Simulation summary

1. FrRb3I4 (Cmmm): PET-MAD-S 1.6 (machine-learned potential) unit cell volume 866.8 Å³, number of formula units Z 2, volume per atom 54.18 Å³